Task: estimate the r2SCAN result for Al1 Na1 O2 in Pna2_1, No. 33.
Answer: largest shear thickness coupling k2 14.5 %, largest clamped film e31f 0.92 C/m² and largest harvesting figure 14.1 GPa